DFT results

With DFT (r2SCAN), we obtain for TiNb2Mo (P4/mmm) an atomic volume of 17 Å3/atom. With DFT (r2SCAN), we obtain for NaH2As3O9 (P-1) a band gap E<sub>g</sub> neglecting spin-orbit coupling (r2SCAN) of 3.80 eV.